| formula | space group | case | method | result |
|---|---|---|---|---|
| PtIrFe6Ti8 | I4/mmm | - | HISS | mean atomic volume 13.2 Å³/atom |
| InCuTe2 | I-42d | T = 300 K | r2SCAN+rVV10 | median MFP of heat-carrying phonons 130 nm; median phonon group velocity (heat-carrying modes) 1.8 km/s; thermal-conductivity-weighted median phonon lifetime 77 ps |